magnesium beryllium tin arsenide (MgBeSn2As4) in I-4, #82 was studied in r2SCAN, where its frequency of the lowest Γ-point optical mode (negative values denote imaginary frequencies) equals 74.10 cm^-1.
Within r²SCAN+rVV10, Ag2BeSnSe4 in I-42m is found to have a principal EFG component Vzz at the Ag site of -6.59 ×10²¹ V/m², a η of the EFG at Ag of 0.00, a principal EFG component Vzz at the Be site of 0.00 ×10²¹ V/m², a principal EFG component Vzz at the Sn site of 4.77 ×10²¹ V/m², a η of the EFG at Sn of 0.00 and a principal EFG component Vzz at the Se site of 29.5 ×10²¹ V/m².
Within r²SCAN+SOC, C11H7Br2N5O6 in P-1, #2 is found to have a spin-splitting energy ΔE (VB) of 0.00 meV, a VB spin-splitting coefficient α of 0.00 eV Å, a spin-splitting energy ΔE (CB) of 0.00 meV and a conduction-band spin-splitting coefficient α of 0.00 eV Å.
yttrium cobalt aluminum silicide (Y2CoAl4Si2) in I4/mmm, #139 was studied in r2SCAN, where its principal EFG component Vzz at the Al site equals 3.73 ×10²¹ V/m², its η of the EFG at Al equals 0.84, its magnitude of the Al quadrupole coupling constant equals 13.2 MHz, its highest pure quadrupole resonance frequency of aluminum equals 3.59 MHz, its principal EFG component Vzz at the Si site equals 0.17 ×10²¹ V/m² and its η of the EFG at Si equals 0.00.
Within r²SCAN+rVV10, potassium thallium rhodium bromide (KTl2RhBr6) in P21/c, #14 is found to have a K 3p electron count per atom (filled states) of 6.0, a centre of gravity of the occupied K 3p states with respect to the top of the valence band of -13.03 eV, a Tl 6s electron count per atom (filled states) of 1.9, a centre of gravity of the occupied Tl 6s states with respect to the top of the valence band of -3.78 eV, a Tl 6p electron count per atom (filled states) of 0.9 and a Rh 4d electron count per atom (filled states) of 7.8.
Within r2SCAN, beta-Th is found to have a smallest thorium–thorium separation d_min of 3.48 Å.
Ti3C2N in Immm, #71 was studied in r2SCAN, where its density of states at the Fermi level equals 0.25 per eV per atom.
The (0001) face of Ti6Si2B in P-62m, #189 (Ti3B-terminated, with Ti3Si2 beneath) was studied in r2SCAN, where its work function equals 2.98 eV.
Within r2SCAN, palladium boride (Pd4B) in C2/c, #15 is found to have a ΔHf of -0.24 eV atom⁻¹.
Within PBEsol, Au(Ge) (site 1 of 2) in Ge-III (site fraction 1/48) is found to have a substitutional energy of 1.03 eV.
CuAg2Zn5 in I4/mmm was studied in r2SCAN, where its Cu 3d electron count per atom (filled states) equals 9.8, its copper 3d band centre (filled states only, Fermi level at zero) equals -3.52 eV, its Ag 4d electron count per atom (filled states) equals 9.9, its silver 4d band centre (filled states only, Fermi level at zero) equals -5.49 eV, its Zn 3d electron count per atom (filled states) equals 10 and its zinc 3d band centre (filled states only, Fermi level at zero) equals -7.94 eV.
Within r2SCAN, tungsten telluride (W3Te4) in R-3, #148 is found to have a ΔHf of -0.07 eV atom⁻¹.
Within r2SCAN, the (10-11) surface of Ti2Ta2AlC3 in P63/mmc is found to have a specific surface energy of 2.49 J m-2.
Within r²SCAN+rVV10, cesium sodium yttrium antimonide (Cs2NaYSb2) in Ibam, #72 is found to have a magnitude of the Na quadrupole coupling constant of 1.66 MHz, a highest pure quadrupole resonance frequency of sodium of 0.949 MHz, a principal EFG component Vzz at the Y site of -4.81 ×10²¹ V/m², a η of the EFG at Y of 0.56, a principal EFG component Vzz at the Sb site of 9.99 ×10²¹ V/m² and a η of the EFG at Sb of 0.24.
the Sc-Ag-Cu-In compound ScAgCuIn in F-43m, #216 was studied in AM05, where its frequency of the lowest Γ-point optical mode (negative values denote imaginary frequencies) equals 114.5 cm^-1.
Within HISS, the Li-Sc-Ir compound LiSc4Ir2 in R-3m, #166 (remark: doubtful: it relaxed to a cell whose proportions differ from the given one's by over 8%) is found to have a D(E) averaged from about 0.2 eV below to about 0.2 eV above EF of 0.579 states/eV per atom.
titanium nickel silicide (TiNi2Si3) in I4/mmm, #139 was studied in r2SCAN, where its average partial charge on titanium by Bader partitioning equals 1.51 e, its average partial charge on nickel by Bader partitioning equals -1.13 e and its average partial charge on silicon by Bader partitioning equals 0.25 e.
Within r²SCAN+U, zinc iron rhodium oxide (Zn2FeRh3O8) in R-3m, #166 is found to have an O 2p electron count per atom (filled states) of 5.1 and a centre of gravity of the occupied O 2p states with respect to the top of the valence band of -4.73 eV.
manganese aluminum bromide (MnAlBr6) in C2/m, #12 was studied in r²SCAN+U+rVV10 shifted to the HSE06 gap, where its n(0) equals 2.27, its electronic contribution to the dielectric constant equals 5.14, its refractive index at 589 nm equals 1.92, its static electronic birefringence equals 0.526, its 589 nm birefringence equals 0.604 and its lowest photon energy with direct absorption coefficient α_dir ≥ 1 μm⁻¹ equals 1.11 eV.
the Zn-Al compound ZnAl2 in Pnma, #62 was studied in r2SCAN, where its density of states at the Fermi level equals 0.34 per eV per atom.
GdVO4 in I41/a was studied in r2SCAN, where its frequency of the lowest Γ-point optical mode (negative values denote imaginary frequencies) equals 113.7 cm^-1.
Within r²SCAN+rVV10, the (001) face of Ge2SeS in P21/m, #11 (Ge-terminated, with S beneath) is found to have a specific surface energy of 0.27 J m-2.
Within r²SCAN shifted to the HSE06 gap, strontium niobium nitride (Sr5NbN5) in Pbcm, #57 is found to have a calculated offset of the absorption onset above the band gap of 0.46 eV, a lowest photon energy with direct absorption coefficient α_dir ≥ 10 μm⁻¹ of 3.16 eV, an α at 589 nm (direct transitions only) of 0.00 per μm and an ideal PCE at 0.5 μm absorber thickness (direct transitions only) of 11.7 %.
AlGaB2Sb4 in Pmm2, #25 was studied in PBEsol, where its average volume per atom equals 23.0 Å³ per atom.
Within r²SCAN+rVV10, the C-ended ζ-Fe2N-structured W2C(110)/Ag(001) interface is found to have an ideal work of separation of 1.97 J m-2, a work of adhesion (lesser of the work of separation and twice the metal surface energy) of 1.97 J m-2, a wetting angle of 58.7 deg and an equilibrium interfacial distance d0 of 2.00 Å.
indium gallium antimonide (InGa5Sb6) in P3m1, #156 ((10-10)-plane biaxial strain: -1%) was studied in PBEsol, where its frequency of the lowest Γ-point optical mode (negative values denote imaginary frequencies) equals 25.00 cm^-1.
Within r²SCAN+rVV10, nickel telluride (NiTe5) in Cmmm, #65 is found to have an E_exfol of 19.2 meV/Å^2, an exfoliation energy per atom of 75 meV atom⁻¹, an interlayer binding energy for an energetically more favourable stacking of 24.6 meV/Å^2, a monolayer DOS at EF of 0.35 per eV per atom and a monolayer WF of 4.51 eV.
Within r²SCAN with HSE06 band edges, Co(Zn) in Zn3Cu6As4S12 in R3, #146 (remark: further charges may be stable) is found to have a 0–0 transition energy for hole capture starting from charge state -1 of 0.98 eV, a relaxation energy E_rel (hole capture, initial charge -1) of 0.14 eV, a mean phonon energy of the q → q + 1 hole-capture transition with q = -1 of 27 meV and a PL band maximum ħω_max for radiative capture of a VBM hole in charge state -1 of 0.84 eV.
Interstitial Sc in CdSc2Se4 in Fd-3m was studied in r²SCAN+rVV10 with HSE06 band edges (remark: further charges may be stable), where its 0–0 transition energy for hole capture starting from charge state +2 equals 1.02 eV, its relaxation energy E_rel (hole capture, initial charge +2) equals 0.44 eV, its PL band maximum ħω_max for radiative capture of a VBM hole in charge state +2 equals 0.58 eV and its spectral width of the emission at T = 300 K (h⁺ capture, initial q = +2) equals 0.36 eV.
Zn(Se) in magnesium zinc selenide (MgZnSe2) in P-4m2, #115 was studied in r²SCAN+rVV10 with HSE06 band edges (remark: further charges may be stable), where its number of singly occupied orbitals in the +4 charge state equals 0.00, its number of singly occupied orbitals in the +2 charge state equals 0.00, its number of singly occupied orbitals in the +1 charge state equals 1, its number of singly occupied orbitals in the 0 charge state equals 0.00 and its number of singly occupied orbitals in the -1 charge state equals 1.
strontium bismuth phosphide (Sr6Bi2P) in P21/c, #14 was studied in r²SCAN+rVV10, where its Bi 6s electron count per atom (filled states) equals 1.9, its centre of gravity of the occupied Bi 6s states with respect to the top of the valence band equals -10.71 eV, its Bi 6p electron count per atom (filled states) equals 4.9, its centre of gravity of the occupied Bi 6p states with respect to the top of the valence band equals -2.17 eV, its P 3p electron count per atom (filled states) equals 5.0 and its centre of gravity of the occupied P 3p states with respect to the top of the valence band equals -2.30 eV.
Within r2SCAN, sodium scandium titanium selenide (Na3ScTi2Se6) in C2/m, #12 is found to have a ΔHf of -1.53 eV atom⁻¹.